Task: estimate the rSCAN result for ZrMoWO8 (space group Cm).
Answer: strong-absorption onset (α = 10 μm⁻¹) 3.662 eV, power reflection coefficient at 589 nm 13.89 %, index of refraction at 589 nm 2.188, extinction coefficient at 589 nm 0.000, index of refraction at 193 nm 2.045 and extinction coefficient at 193 nm 0.912

Q: What does HLE17 give for cubic BaSrAgBi intermetallic (space group F-43m, cubic)?
A: The strong-absorption onset (α = 10 μm⁻¹) is 0.753 eV, the power reflection coefficient at 589 nm is 33.87 %, the index of refraction at 589 nm is 3.394, the extinction coefficient at 589 nm is 1.105, the index of refraction at 193 nm is 0.898 and the extinction coefficient at 193 nm is 1.462.

Q: What does QSGW give for monoclinic CoCl3 (cobalt(III) chloride) (space group C2/m, monoclinic)?
A: The strong-absorption onset (α = 10 μm⁻¹) is 4.981 eV, the power reflection coefficient at 589 nm is 12.78 %, the index of refraction at 589 nm is 2.113, the extinction coefficient at 589 nm is 0.000, the index of refraction at 193 nm is 2.822 and the extinction coefficient at 193 nm is 1.474.

Task: estimate the r²SCAN-L result for cubic antiperovskite Ca3GeO (space group Pm-3m, cubic) (under an applied pressure of 3 GPa).
Answer: strong-absorption onset (α = 10 μm⁻¹) 1.042 eV, power reflection coefficient at 589 nm 34.69 %, index of refraction at 589 nm 3.271, extinction coefficient at 589 nm 1.339, index of refraction at 193 nm 1.131 and extinction coefficient at 193 nm 1.406